First-principles data

Within r²SCAN, amorphous Fe72B20W8 (remark: a learned potential made the glass; this method failed its lab check) is found to have a vibrational thermal conductivity at 300 K of 0.74 W/(m·K).
amorphous B20Ni74Si6 was studied in r²SCAN (remark: a learned potential made the glass; this method failed its lab check), where its vibrational thermal conductivity at 300 K equals 0.97 W/(m·K).
amorphous Co82Ta18 was studied in r²SCAN (remark: a learned potential made the glass; some cells are partly ordered; this method failed its lab check), where its vibrational thermal conductivity at 300 K equals 0.70 W/(m·K).